Simulation summary

The Zr–vacancy complex (Zr_Sc–V_Sc) in bixbyite scandium oxide was studied in HSE06 (remark: the host may rearrange around Zr_Sc–v_Sc(+1)), where its binding energy (Zr_Sc^{+} + V_Sc^{0} -> (Zr_Sc-V_Sc)^{+}, positive means attraction) equals 0.38 eV.
Within HSE06, the In–O complex (In_Si–O_i) in diamond cubic silicon is found to have a binding energy (p-type limit, E_F = E_v, positive means attraction) of 0.14 eV, a binding energy (E_F = E_v + E_g/2, positive means attraction) of -0.19 eV, a binding energy (n-type limit, E_F = E_c, positive means attraction) of -0.19 eV and a binding energy (neutral defects, positive means attraction) of 0.03 eV.
Ti on Zr's site next to interstitial O in monoclinic ZrO2 (P21/c) was studied in HSE06 (remark: the host may rearrange around Ti_Zr(+2)), where its binding energy (Fermi level at the host's own trapped hole's level, positive means attraction) equals 0.13 eV.
Within r2SCAN, the Ge–Sn complex (Ge_Ga–Sn_Ga) in hexagonal gallium nitride is found to have a binding energy (Ge_Ga^{+} + Sn_Ga^{+} -> (Ge_Ga-Sn_Ga)^{2+}, positive means attraction) of -0.45 eV.
Within HSE06, the O–Si complex (O_As–Si_Ga) in zinc-blende gallium arsenide (F-43m) (remark: O_As–Si_Ga(-2) has rearranged away from the named sites; the host may rearrange around O_As(-1)) is found to have a binding energy (n-type limit, E_F = E_c, positive means attraction) of 1.17 eV.
Within r2SCAN, the S–Zn complex (S_P–Zn_In) in zinc-blende indium phosphide (F-43m) is found to have a binding energy (S_P^{+} + Zn_In^{-} -> (S_P-Zn_In)^{0}, positive means attraction) of 0.41 eV.
Within HSE06, the Al–C complex (Al_Si–C_Si) in 3C-silicon carbide is found to have a binding energy (E_F = E_v + E_g/2, positive means attraction) of -0.01 eV and a binding energy (n-type limit, E_F = E_c, positive means attraction) of -0.01 eV.
Interstitial H next to interstitial H in rhombohedral LaAlO3 (R-3c) was studied in r2SCAN, where its binding energy (H_i^{+} + H_i^{+} -> (H_i-H_i)^{2+}, positive means attraction) equals 0.06 eV and its binding energy (H_i^{-} + H_i^{+} -> (H_i-H_i)^{0}, positive means attraction) equals 1.91 eV.
Within HSE06, the Cl–O complex (Cl_O–O_i) in α-alumina (remark: Cl_O–O_i(+5) can rearrange into a lower defect; Cl_O–O_i(+5) has rearranged away from the named sites; Cl_O–O_i(+5) may not be converged; the host may rearrange around O_i(+2)) is found to have a binding energy (Cl_O^{+} + O_i^{2+} + 2 h⁺ -> (Cl_O-O_i)^{5+}, positive means attraction) of 0.12 eV.
Within HSE06, Hf on Si's site next to Hf on Si's site in β-Si3N4 (P63/m) is found to have a binding energy (Hf_Si^{0} + Hf_Si^{0} -> (Hf_Si-Hf_Si)^{0}, positive means attraction) of 0.00 eV, a binding energy (Hf_Si^{-} + Hf_Si^{0} -> (Hf_Si-Hf_Si)^{-}, positive means attraction) of 0.60 eV and a binding energy (Hf_Si^{-} + Hf_Si^{-} -> (Hf_Si-Hf_Si)^{2-}, positive means attraction) of 0.52 eV.
Within r2SCAN, the Al–Sr complex (Al_Hf–Sr_Hf) in monoclinic hafnium oxide (P2_1/c) is found to have a binding energy (Al_Hf^{-} + Sr_Hf^{2-} -> (Al_Hf-Sr_Hf)^{3-}, positive means attraction) of 0.21 eV.
Within PBE0, the Ca–Si complex (Ca_Al–Si_Al) in wurtzite aluminum nitride (P6_3mc) is found to have a binding energy (Ca_Al^{+} + Si_Al^{+} -> (Ca_Al-Si_Al)^{2+}, positive means attraction) of -0.08 eV, a binding energy (Ca_Al^{0} + Si_Al^{+} -> (Ca_Al-Si_Al)^{+}, positive means attraction) of 0.35 eV and a binding energy (Ca_Al^{-} + Si_Al^{+} -> (Ca_Al-Si_Al)^{0}, positive means attraction) of 0.69 eV.
Within HSE06, the S–S complex (S_N–S_N) in c-boron nitride is found to have a binding energy (S_N^{+} + S_N^{+} -> (S_N-S_N)^{2+}, positive means attraction) of -0.73 eV and a binding energy (S_N^{+} + S_N^{+} + 2 e⁻ -> (S_N-S_N)^{0}, positive means attraction) of 0.57 eV.
Within r2SCAN, the As–Mg complex (As_C–Mg_C) in cubic diamond (carbon) is found to have a binding energy (As_C^{+} + Mg_C^{0} -> (As_C-Mg_C)^{+}, positive means attraction) of 2.66 eV, a binding energy (As_C^{+} + Mg_C^{-} -> (As_C-Mg_C)^{0}, positive means attraction) of 2.46 eV and a binding energy (As_C^{+} + Mg_C^{2-} -> (As_C-Mg_C)^{-}, positive means attraction) of 2.16 eV.
Within r2SCAN, the F–vacancy complex (F_O–V_Mg) in magnesium oxide (Fm-3m) is found to have a binding energy (F_O^{+} + V_Mg^{0} -> (F_O-V_Mg)^{+}, positive means attraction) of 0.75 eV, a binding energy (F_O^{+} + V_Mg^{-} -> (F_O-V_Mg)^{0}, positive means attraction) of 1.10 eV and a binding energy (F_O^{+} + V_Mg^{2-} -> (F_O-V_Mg)^{-}, positive means attraction) of 1.47 eV.
Within HSE06, the Sn–H complex (Sn_Ga–H_i) in β-gallium oxide is found to have a binding energy (Sn_Ga^{+} + H_i^{+} -> (Sn_Ga-H_i)^{2+}, positive means attraction) of -0.40 eV and a binding energy (Sn_Ga^{+} + H_i^{+} + 2 e⁻ -> (Sn_Ga-H_i)^{0}, positive means attraction) of 0.05 eV.
The P–Y complex (P_Si–Y_Zr) in zircon-type ZrSiO4 was studied in HSE06, where its binding energy (P_Si^{+} + Y_Zr^{0} -> (P_Si-Y_Zr)^{+}, positive means attraction) equals 0.20 eV, its binding energy (P_Si^{+} + Y_Zr^{-} -> (P_Si-Y_Zr)^{0}, positive means attraction) equals 0.45 eV and its binding energy (P_Si^{-} + Y_Zr^{-} -> (P_Si-Y_Zr)^{2-}, positive means attraction) equals -0.03 eV.
Within HSE06, a zinc divacancy (V_Zn–V_Zn) in zincite (zinc oxide) (remark: the host may rearrange around v_Zn–v_Zn(0)) is found to have a binding energy (p-type limit, E_F = E_v, positive means attraction) of 0.81 eV and a binding energy (neutral defects, positive means attraction) of 1.48 eV.
Within HSE06, Zr on Si's site next to interstitial Na in alpha-quartz SiO2 (P3221) is found to have a binding energy (p-type limit, E_F = E_v, positive means attraction) of 0.16 eV, a binding energy (E_F = E_v + E_g/2, positive means attraction) of 0.16 eV and a binding energy (neutral defects, positive means attraction) of 1.08 eV.
The Ge–vacancy complex (Ge_La–V_La) in hexagonal lanthanum oxide (P-3m1) was studied in HSE06 (remark: the host may rearrange around Ge_La–v_La(-4); Ge_La–v_La(-4) may not be converged; Ge_La–v_La can rearrange into a lower defect), where its binding energy (Ge_La^{-} + V_La^{3-} -> (Ge_La-V_La)^{4-}, positive means attraction) equals 0.08 eV.
Within PBE0, the F–Li complex (F_O–Li_Be) in bromellite (beryllium oxide) is found to have a binding energy (F_O^{+} + Li_Be^{0} -> (F_O-Li_Be)^{+}, positive means attraction) of 0.58 eV, a binding energy (F_O^{+} + Li_Be^{-} -> (F_O-Li_Be)^{0}, positive means attraction) of 1.24 eV and a binding energy (F_O^{-} + Li_Be^{-} -> (F_O-Li_Be)^{2-}, positive means attraction) of -0.25 eV.
Te on P's site next to a vacancy of Ga in zinc-blende GaP (F-43m) was studied in HSE06 (remark: v_Ga can rearrange into a lower defect), where its binding energy (p-type limit, E_F = E_v, positive means attraction) equals 0.98 eV, its binding energy (E_F = E_v + E_g/2, positive means attraction) equals 1.90 eV, its binding energy (n-type limit, E_F = E_c, positive means attraction) equals 1.90 eV and its binding energy (neutral defects, positive means attraction) equals 2.98 eV.
Within r2SCAN, the P–vacancy complex (P_Te–V_Te) in zinc telluride (F-43m) (remark: P_Te–v_Te can rearrange into a lower defect; v_Te can rearrange into a lower defect) is found to have a binding energy (P_Te^{-} + V_Te^{2+} -> (P_Te-V_Te)^{+}, positive means attraction) of 0.67 eV.
The Al–W complex (Al_Zr–W_Hf) in ordered Hf0.5Zr0.5O2 (Pc) (alloy in an ordered configuration) was studied in HSE06 (remark: some electrons of Al_Zr–W_Hf(-4) may be the host's own; some electrons of W_Hf(-3) may be the host's own), where its binding energy (Al_Zr^{-} + W_Hf^{3-} -> (Al_Zr-W_Hf)^{4-}, positive means attraction) equals -0.17 eV.
Within r2SCAN, the H–H complex (H_i–H_i) in B3 aluminum arsenide is found to have a binding energy (H_i^{-} + H_i^{+} -> (H_i-H_i)^{0}, positive means attraction) of 1.93 eV.
Within HSE06, the Cl–Re complex (Cl_Se–Re_W) in 2H-tungsten diselenide (remark: the donor level of Re_W is probably too deep) is found to have a binding energy (Cl_Se^{+} + Re_W^{+} -> (Cl_Se-Re_W)^{2+}, positive means attraction) of -0.66 eV, a binding energy (Cl_Se^{+} + Re_W^{0} -> (Cl_Se-Re_W)^{+}, positive means attraction) of 0.20 eV and a binding energy (Cl_Se^{0} + Re_W^{0} -> (Cl_Se-Re_W)^{0}, positive means attraction) of 0.74 eV.
The N–vacancy complex (N_S–V_Mo) in molybdenite (molybdenum disulfide) (P6_3/mmc) was studied in r2SCAN (remark: the host may rearrange around N_S–v_Mo(-2); N_S–v_Mo can rearrange into a lower defect), where its binding energy (N_S^{-} + V_Mo^{-} -> (N_S-V_Mo)^{2-}, positive means attraction) equals -0.07 eV.
Within HSE06, Mg on In's site next to Sn on In's site in bixbyite In2O3 (Ia-3) is found to have a binding energy (Mg_In^{0} + Sn_In^{+} -> (Mg_In-Sn_In)^{+}, positive means attraction) of 0.17 eV and a binding energy (Mg_In^{-} + Sn_In^{+} -> (Mg_In-Sn_In)^{0}, positive means attraction) of 0.41 eV.
Within HSE06, the vacancy–H complex (V_Ga–H_i) in gallium antimonide-I is found to have a binding energy (p-type limit, E_F = E_v, positive means attraction) of 1.13 eV, a binding energy (E_F = E_v + E_g/2, positive means attraction) of 1.54 eV and a binding energy (neutral defects, positive means attraction) of 1.89 eV.
In on Sn's site next to Y on Sn's site in α-SnO (P4/nmm) was studied in HSE06, where its binding energy (In_Sn^{-} + Y_Sn^{+} -> (In_Sn-Y_Sn)^{0}, positive means attraction) equals 0.42 eV.